compound	space group	case	theory	remark	result
trigonal Hg2LiK3F9	P-3m1, #164	-	DFT-HSE06	-	calculated gap of one spin 4.37 eV
rhombohedral CsEuSe2O8	R-3, #148	-	DFT-r2SCAN	-	site moments (Eu) 5.96 μB
Hf2NiAg3	P4mm	-	DFT-r2SCAN	-	formation energy -0.10 eV/atom
orthorhombic HfO2	Pca21, #29	O self-interstitial (O(i))	DFT-HSE06	-	net spin moment (charge 0) 0 μB; net spin moment (charge -2) 0 μB
monoclinic C13H5F5O2	P21, #4	-	r2SCAN+rVV10 shifted to the HSE06 gap	-	onset of direct absorption at 1 per μm 2.84 eV; calculated onset above band gap 0.00 eV; onset of direct absorption at 10 per μm 2.84 eV; direct absorption at 589 nm 0.00 per μm
HfPt5	Cmmm	-	DFT-PBEsol	-	elastic Debye temperature 290.6 K
monoclinic OsK2O4	C2/m, #12	-	r2SCAN shifted to the HSE06 gap	-	calculated onset above band gap 0.08 eV; onset of direct absorption at 10 per μm 2.71 eV; direct absorption at 589 nm 0.00 per μm; efficiency of an ideal solar cell 0.5 μm thick by direct absorption 10.8 %
Ge4Se3S	Pmn21	(100) surface	DFT-r2SCAN	-	surface energy 0.13 J/m2
monoclinic SnGeBi2Se5	Cm, #8	(010) surface plane, 8.7 Å slab	optB86b-vdW	-	calculated smallest direct gap 0.415 eV
cubic BiSnCu	F-43m, #216	-	DFT-HSE06	-	calculated band gap 0.00 eV
amorphous Al2O3-ZrO2-HfO2 (39.4 mol% ZrO2 and 14.6 mol% HfO2, balance Al2O3)	-	-	r2SCAN+rVV10	a learned potential made the glass	density 4.754 g/cm³; Young's modulus 157.340 GPa; mean coordination of the cations 5.316; mean bond length 1.953 Å; formation energy -3.402 eV/atom
AgScS2O8	C2/m	-	DFT-r2SCAN	doubtful	mean electron effective mass 2.36 m_e
orthorhombic Pt6NiV2	Fmmm, #69	-	DFT-r2SCAN	-	magnetisation 0.27 T; spin polarisation at Fermi level 22 %
trigonal TaBaAsO6	P312, #149	-	DFT-HSE06	-	electronic permittivity 3.42; refractive index 1.85; birefringence 0.198; reflectance below the gap 0.089; electronic polarisability 14.1 Å³ per formula unit
hexagonal InCuSc	P-6m2, #187	-	DFT-r2SCAN	-	interband ε2 (3 eV) 8.9; interband ε2 (5 eV) 11
amorphous In13Se87	-	-	r2SCAN+rVV10	a learned potential made the glass; this method failed its lab check; its conductivities tend to be low	Allen-Feldman thermal conductivity at 300 K 0.142 W/(m K); thermal diffusivity at 300 K 0.106 mm²/s
hexagonal AuPdSr2As2	P-6m2, #187	-	PBEsol with spin–orbit coupling	-	plasma energy 3.6 eV; root mean square Fermi speed 0.72 ×10⁶ m/s; coupling weighted logarithmic mean phonon energy 12 meV; coupling weighted root mean square phonon energy 15 meV; lambda times mean square phonon energy 54 meV²; phonon energy below which half of lambda lies 11 meV
4H-SiC	P63mc	Mg on Si's site next to Si on C's site	DFT-r2SCAN	Mg_Si–Si_C(+4) may not be converged	transition level above valence band (+4/+3) 0.28 eV
tetragonal Mg31CuO32	P4/mmm, #123	-	r2SCAN+U	-	other spins edge below the valence band top 0.34 eV; other spins edge above the conduction band bottom 3.00 eV
monoclinic C8H12Br2O4	P21/c, #14	-	DFT-HSE06	-	calculated least direct gap 5.74 eV; calculated band gap with spin-orbit coupling 5.66 eV
SnTi2C MAX phase	-	-	DFT-r2SCAN	-	interband ε2 (3 eV) 14; interband ε2 (5 eV) 12
NaTlInNbTe4	I222	-	PBE0	-	calculated smallest direct gap 2.198 eV
tetragonal Zn2MnBa2As2O2	I4/mmm, #139	(001) surface plane, terminated by half a plane of Ba over MnO2	DFT-r2SCAN	-	work function 2.00 eV
trigonal PuUKBr6	P-31c, #163	-	r2SCAN+U	-	quadrupole coupling size (Br) 57.3 MHz; highest NQR line (Br) 29.1 MHz